Crystal & Space group & Method & Theoretical mismatch between the G0W0 gap and 2.3 eV [eV] \\
\hline
K$_{2}$NaInP$_{2}$ & Ibam, #72 & derived from G₀W₀@r2SCAN & 0.07 \\